First-principles data

formula; space group; case; functional; remark; result
WNb2TaSe8; Pmm2, orthorhombic; neutral O_i center, 24-atom cell, from the pure elements; HSE06+D3(BJ); doubtful: it includes the strain energy of another functional's geometry; ΔEf -1.46 eV
Bi4CoFe3O24As4; P-1, triclinic; -; hybrid DFT (HSE06); -; calculated electronic band gap 0.00 eV